DFT results

According to PET-OMAD-S (machine-learned potential), Pb4SnSe5 (No. 139) has a volume of the unit cell (20 atoms) of 560.8 Å³.